Calculated properties

Task: estimate the r²SCAN result for YIn2BiSeS3 (space group #6).
Answer: mean distance from the In site to its 6 nearest neighbours 3.333 Å